| crystal | space group | functional | result |
|---|---|---|---|
| Ba(OH)2·H2O | Pmc21 | r²SCAN+rVV10 and r²SCAN | single-crystal elastic constant C11 111 GPa; single-crystal elastic constant C12 36.6 GPa; single-crystal elastic constant C13 40.3 GPa; single-crystal elastic constant C22 57.3 GPa; single-crystal elastic constant C23 29.9 GPa; single-crystal elastic constant C33 44.8 GPa |
| strontium nickel iridium arsenide (Sr2Ni3IrAs4) | P-4m2 | DFT-r2SCAN | single-crystal elastic constant C11 161 GPa; single-crystal elastic constant C12 64.4 GPa; single-crystal elastic constant C13 81.6 GPa; single-crystal elastic constant C33 172 GPa; single-crystal elastic constant C44 65.0 GPa; single-crystal elastic constant C66 42.2 GPa |
| lanthanum rhodium germanide (La2RhGe6) | P-3m1 | DFT-r2SCAN | single-crystal elastic constant C11 130 GPa; single-crystal elastic constant C12 42.1 GPa; single-crystal elastic constant C13 66.2 GPa; single-crystal elastic constant C33 181 GPa; single-crystal elastic constant C44 53.9 GPa; single-crystal elastic constant C14 -8.1 GPa |
| ScYSi2O7 | C2 | DFT-r2SCAN | single-crystal elastic constant C44 77.4 GPa; single-crystal elastic constant C55 91.6 GPa; single-crystal elastic constant C66 60.5 GPa; single-crystal elastic constant C15 -11.9 GPa; single-crystal elastic constant C25 43.0 GPa; single-crystal elastic constant C35 17.9 GPa |
| intermetallic V5CrMn6 | Immm | DFT-r2SCAN | single-crystal elastic constant C44 87.6 GPa; single-crystal elastic constant C55 75.9 GPa; single-crystal elastic constant C66 89.3 GPa |
| C14H18N12O8Zn | P-1 | r²SCAN+rVV10 | single-crystal elastic constant C24 0.1 GPa; single-crystal elastic constant C25 -5.0 GPa; single-crystal elastic constant C26 -15.0 GPa; single-crystal elastic constant C34 -1.6 GPa; single-crystal elastic constant C35 1.6 GPa; single-crystal elastic constant C36 0.1 GPa |
| güggenite (MgCu2O3) | - | DFT-r2SCAN | single-crystal elastic constant C44 38.0 GPa; single-crystal elastic constant C55 66.0 GPa; single-crystal elastic constant C66 99.9 GPa |
| chromium germanide (Cr5Ge3) | I4/mcm | DFT-r2SCAN | single-crystal elastic constant C11 174 GPa; single-crystal elastic constant C12 46.6 GPa; single-crystal elastic constant C13 38.8 GPa; single-crystal elastic constant C33 150 GPa; single-crystal elastic constant C44 43.7 GPa; single-crystal elastic constant C66 58.3 GPa |